Calculated properties

anatase TiO₂ was studied in r²SCAN+rVV10, where its volume of the conventional unit cell equals 135.8 Å³, its number of atoms in the cell equals 12 and its volume per atom equals 11.32 Å³.

BeZn2CdSeTe3 (Cm) was studied in hybrid DFT (HSE06), where its cell volume V (16 atoms) equals 435.3 Å³.

Within r²SCAN+U, α-MoCs₂O₄ is found to have a cell volume V of 650.7 Å³ and a number of atoms in the cell of 28.

V₂CrTe₃Se (Cm) was studied in DFT (r2SCAN), where its unit cell volume (Z = 2) equals 328.9 Å³ and its volume per atom equals 23.49 Å³.

Within GFN1-xTB (tight binding), skippenite (Bi2Se2Te) (R-3m) is found to have a unit cell volume (hexagonal axes, Z = 3) of 409.5 Å³.

Within DFT (r2SCAN), Hf5Cr3Zn4N4 (Cm) (remark: doubtful: the cells may differ in a second way, such as a distortion that only some of them made, so their differences needn't come from the stated change) is found to have a cell volume (Z = 2) of 448.3 Å³.

PtHfGe (Pnma) was studied in DFT (r2SCAN), where its unit cell volume (Z = 4) equals 201.5 Å³.

KSi2P3 (C2/c) was studied in hybrid DFT (HSE06), where its cell volume (Z = 16) equals 2180 Å³ and its volume per atom equals 22.71 Å³.

LiCa3Ru2Ga6 (R3m) was studied in PET-OMat-S (machine-learned potential), where its unit cell volume (hexagonal axes) equals 675.3 Å³ and its number of atoms in the cell equals 36.

body-centered cubic Ti was studied in MS2, where its cell volume V equals 33.96 Å³ and its number of atoms in the cell equals 2.

MnCoSe₂ (Cm) was studied in r²SCAN+rVV10, where its volume of the unit cell (Z = 2) equals 164.6 Å³ and its volume per atom equals 20.58 Å³.

Within hybrid DFT (HSE06), θ-Al2O3 (C2/m) is found to have a cell volume (20 atoms) of 186.8 Å³ and a volume per atom of 9.340 Å³.

Within DFT (PBEsol), SnPb₃S₃Se (R3m) is found to have a unit cell volume (hexagonal axes, Z = 3) of 620.1 Å³.

Within r²SCAN+rVV10, C₆H₇ClN₂O₂ (P1̄) is found to have a unit cell volume (72 atoms) of 707.8 Å³.

TiPt9Cu2 (P4/mmm) was studied in DFT (PBEsol), where its unit-cell volume (12 atoms) equals 172.5 Å³ and its volume per atom equals 14.38 Å³.

Within r²SCANh, yttrium gallium garnet (Ga₅Y₃O₁₂) is found to have a cell volume of 1839 Å³ and a number of atoms in the cell of 160.

Within MACE-MPA-0 (machine-learned potential), Ge2Nb2O7 (C2/m) is found to have a unit cell volume of 355.7 Å³ and a number of formula units Z of 2.

AmI₃ (P6₃/m) was studied in DFT (r2SCAN), where its unit cell volume (Z = 2) equals 316.8 Å³.

Within r²SCAN+rVV10, Al₂Sr₃N₄ (Pnna) is found to have a volume of the conventional unit cell of 558.4 Å³ and a number of atoms in the cell of 36.

Co₂Si₃ (P4̄c2) was studied in DFT (PBEsol), where its unit-cell volume (20 atoms) equals 236.9 Å³ and its volume per atom equals 11.84 Å³.

Within DFT (LDA), SiSSe (Cc) is found to have a unit-cell volume (Z = 4) of 270.2 Å³.

NdAs₂O₄Cl (P4/mmm) was studied in MACE-MPA-0 (machine-learned potential), where its volume of the unit cell equals 120.2 Å³ and its number of formula units Z equals 1.

Within DFT (r2SCAN), MnCr₄ (I4/m) is found to have a volume of the conventional unit cell (Z = 2) of 134.3 Å³.

NaBiB₂O₆ (R3̄c) was studied in DFT (r2SCAN), where its conventional cell volume (hexagonal axes) equals 697.2 Å³ and its number of formula units Z equals 6.